{"compound": "Rb₂CuBi intermetallic", "space_group": "Cmcm", "method": "hybrid DFT (HSE06)", "remark": "without LO-TO splitting", "highest-frequency Γ mode without LO–TO splitting [1/cm]": 207}
{"compound": "NiAu2In", "space_group": "I4/mmm", "method": "DFT (PBEsol)", "remark": "without LO-TO splitting", "highest-frequency Γ mode without LO–TO splitting [1/cm]": 175}
{"compound": "Ni₆CuGe (nickel copper germanide)", "space_group": "P6̄m2", "method": "MACE-MPA-0 (machine-learned potential)", "remark": "without LO-TO splitting", "highest-frequency Γ mode without LO–TO splitting [1/cm]": 271}
{"compound": "MgZr₂Ti intermetallic", "space_group": "P4/mmm", "method": "HISS+SOC", "remark": "without LO-TO splitting", "highest-frequency Γ mode without LO–TO splitting [1/cm]": 262}
{"compound": "BaMg(SeO₄)₂", "space_group": "R3̄", "method": "DFT (r2SCAN)", "remark": "without LO-TO splitting", "highest-frequency Γ mode without LO–TO splitting [1/cm]": 897}
{"compound": "Ga₂AlB₂Sb₅", "space_group": "Cm", "method": "DFT (PBEsol)", "remark": "without LO-TO splitting", "highest-frequency Γ mode without LO–TO splitting [1/cm]": 529}
{"compound": "Ge₃Si", "space_group": "Pmma", "system": "biaxially strained by +1.5% in the (010) plane", "method": "PET-MAD-S 1.6 (machine-learned potential)", "remark": "without LO-TO splitting", "highest-frequency Γ mode without LO–TO splitting [1/cm]": 384}
{"compound": "Pt₅Ga intermetallic", "space_group": "P6̄2m", "method": "DFT (r2SCAN)", "remark": "without LO-TO splitting", "highest-frequency Γ mode without LO–TO splitting [1/cm]": 178}
{"compound": "cobalt pyroborate", "space_group": "P1̄", "method": "r²SCAN+U", "remark": "without LO-TO splitting", "highest-frequency Γ mode without LO–TO splitting [1/cm]": 1460}
{"compound": "Mg₂Ta₂O₇ (magnesium tantalum oxide)", "space_group": "P1̄", "method": "DFT (r2SCAN)", "remark": "without LO-TO splitting", "highest-frequency Γ mode without LO–TO splitting [1/cm]": 869}
{"compound": "eta-AuSn₄", "space_group": "Ccce", "system": "uniaxial strain ∥ [001]: -0.8%", "method": "PET-OMat-S (machine-learned potential)", "remark": "without LO-TO splitting", "highest-frequency Γ mode without LO–TO splitting [1/cm]": 130}
{"compound": "B₄N₂AsP", "space_group": "Pm", "method": "DFT (r2SCAN)", "remark": "without LO-TO splitting", "highest-frequency Γ mode without LO–TO splitting [1/cm]": 1003}
{"compound": "dicobalt silicide", "space_group": "P6̄2m", "system": "cell parameters taken from Pd₂Si", "method": "SevenNet-0 (machine-learned potential)", "remark": "without LO-TO splitting", "highest-frequency Γ mode without LO–TO splitting [1/cm]": 303}
{"compound": "K₂AuI (potassium gold iodide)", "space_group": "Fm3̄m", "method": "SevenNet-l3i5 (machine-learned potential)", "remark": "without LO-TO splitting", "highest-frequency Γ mode without LO–TO splitting [1/cm]": 90}
{"compound": "CuMn₂InS₄ (copper manganese indium sulfide)", "space_group": "I4̄2m", "system": "cell parameters taken from CuMn₂InSe₄", "method": "MACE-MPA-0+D3(BJ) (machine-learned potential)", "remark": "without LO-TO splitting", "highest-frequency Γ mode without LO–TO splitting [1/cm]": 258}
{"compound": "Hf₃Cr₂N₅ (hafnium chromium nitride)", "space_group": "I4/mmm", "method": "SevenNet-l3i5 (machine-learned potential)", "remark": "without LO-TO splitting", "highest-frequency Γ mode without LO–TO splitting [1/cm]": 578}